DFT results

With dielectric-dependent PBE0, we obtain for amorphous Sn0.6Sc0.4O1.8 on top of 4H-SiC (remark: a learned potential made the glass) a calculated band gap of the dielectric of 3.972 eV. Calculations on amorphous Al0.5Ti0.5O1.5N0.17 on top of GaN with dielectric-dependent PBE0 (remark: a learned potential made the glass) yield a calculated band gap of the dielectric of 4.871 eV.